DFT results

PET-OMat-S (machine-learned potential) predicts that Pt2Rh3Au4 [Fmm2] has a unit cell volume (36 atoms) of 579.6 Å³.
r2SCAN gives La$_2$PO$_2$ [I4/mmm, no. 139] a unit cell volume (10 atoms) of 208.1 Å³ and a volume per atom of 20.81 Å³.
rev-vdW-DF2 gives O3-CoO$_2$ a unit cell volume (hexagonal axes) of 88.63 Å³ and a number of formula units Z of 3.
r2SCAN gives the lithium niobium oxide Li$_2$Nb$_7$O$_{11}$ [P$\bar{3}$m1, no. 164] a unit cell volume (Z = 1) of 237.0 Å³.
r²SCAN+D3(BJ) gives OsSb$_6$O$_{12}$ [R$\bar{3}$, no. 148] (remark: doubtful: two programs disagree under rev-vdW-DF2) a unit cell volume (hexagonal axes) of 848.3 Å³ and a number of formula units Z of 3.
MS2 predicts that TiTcPdAl intermetallic [F$\bar{4}$3m, no. 216] has a unit cell volume (16 atoms) of 229.2 Å³.
GFN1-xTB (tight binding) predicts that Ga$_5$P$_4$As [R3m, no. 160] has a unit cell volume (hexagonal axes) of 683.1 Å³ and a number of formula units Z of 3.
revPBE+D3 gives alpha-CsCl [Pm$\bar{3}$m, no. 221] a unit cell volume of 73.94 Å³ and a number of atoms in the cell of 2.
r²SCAN+rVV10 predicts that the calcium cobalt silicide CaCo$_2$Si$_2$ [I4/mmm, no. 139] has a unit cell volume (Z = 2) of 146.5 Å³.
r2SCAN predicts that Ba5P2OSe [P4/mmm] has a unit cell volume of 304.3 Å³ and a number of atoms in the cell of 9.
MACE-MPA-0 (machine-learned potential) gives SbTaO$_4$ [Pnc2, no. 30] a unit cell volume (12 atoms) of 168.1 Å³.
PBE predicts that CdP2 [Pna21] has a unit cell volume (Z = 4) of 287.2 Å³.
revPBE+D3 gives Li$_2$In$_2$SiSe$_6$ [Cc, no. 9] a unit cell volume (Z = 4) of 1045 Å³.
PET-MAD-S 1.6 (machine-learned potential) predicts that Fr2Cs6Te3Se [Fmm2] has a unit cell volume of 2752 Å³, a number of atoms in the cell of 48 and a volume per atom of 57.33 Å³.
MACE-MPA-0+D3(BJ) (machine-learned potential) gives C$_4$H$_9$PO$_4$S [Pc, no. 7] a unit cell volume (38 atoms) of 427.0 Å³.
r²SCAN+U gives FeSbO$_4$ [Pbcn, no. 60] a unit cell volume (24 atoms) of 266.4 Å³.
vdW-DF3-opt2 predicts that the strontium phosphide SrP [Immm, no. 71] has a unit cell volume of 235.9 Å³, a number of formula units Z of 4 and a volume per atom of 29.49 Å³.
r²SCAN+rVV10 gives NiTa$_2$SeS$_4$ [Cmcm, no. 63] a unit cell volume (Z = 4) of 643.2 Å³.
MACE-MPA-0 (machine-learned potential) predicts that the lithium thallium telluride Li$_3$TlTe$_3$ [Pm$\bar{3}$m, no. 221] has a unit cell volume (Z = 1) of 223.1 Å³.
SevenNet-0 (machine-learned potential) gives the bismuth vanadium nitride Bi$_3$V$_3$N$_8$ [Pm, no. 6] (remark: doubtful: it relaxed to a cell whose proportions differ from the given one's by over 8%) a unit cell volume (14 atoms) of 238.2 Å³.
PBEsol gives chalcopyrite CdGeAs$_2$ [I$\bar{4}$2d, no. 122] a unit cell volume (Z = 4) of 399.8 Å³ and a volume per atom of 24.99 Å³.
PBEsol gives Ti$_3$HfCu$_2$ intermetallic [P4/mmm, no. 123] a unit cell volume of 93.94 Å³, a number of atoms in the cell of 6 and a volume per atom of 15.66 Å³.
r2SCAN gives pyrite-type ZnSe$_2$ [Pa$\bar{3}$, no. 205] a unit cell volume (12 atoms) of 250.8 Å³.
PBEsol gives NbRu$_4$Al$_3$ intermetallic [P4/mmm, no. 123] a unit cell volume (Z = 1) of 110.1 Å³ and a volume per atom of 13.76 Å³.
MACE-MPA-0 (machine-learned potential) gives the indium aluminum selenide InAl$_3$Se$_6$ [Cm, no. 8] a unit cell volume of 484.4 Å³ and a number of atoms in the cell of 20.
PBE predicts that Co2MnSn [Fm-3m] has a unit cell volume of 214.7 Å³ and a number of formula units Z of 4.
PBE predicts that SiO$_2$ [Pna2$_1$, no. 33] has a unit cell volume of 185.1 Å³ and a number of formula units Z of 4.
r²SCAN+U+rVV10 predicts that the rubidium potassium copper chloride RbKCuCl$_4$ [P2$_1$/m, no. 11] has a unit cell volume of 387.8 Å³ and a number of formula units Z of 2.
SevenNet-l3i5 (machine-learned potential) gives SnPbBe2SeTe3 [Pm] a unit cell volume (8 atoms) of 227.4 Å³.
r2SCAN predicts that the radium strontium cadmium arsenide RaSr$_2$Cd$_6$As$_6$ [P$\bar{3}$1m, no. 162] has a unit cell volume of 404.8 Å³ and a number of atoms in the cell of 15.
PBEsol predicts that ZrB12 [Fm-3m] has a unit cell volume (Z = 4) of 399.4 Å³.
r2SCAN gives Dy$_2$Ga$_2$Al intermetallic [Immm, no. 71] a unit cell volume (Z = 2) of 215.6 Å³ and a volume per atom of 21.56 Å³.